Sr$_{4}$Mg$_{2}$BiP$_{3}$ (Cm) / PET-OMat-S (machine-learned potential) / volume of the unit cell: 588.9 Å³ / number of formula units Z: 2 / volume per atom: 29.45 Å³